r2SCAN+U run on VInMgO4 [P4122, no. 91] finished: E_hull = 21 meV per atom, ρ = 5.23 g/cc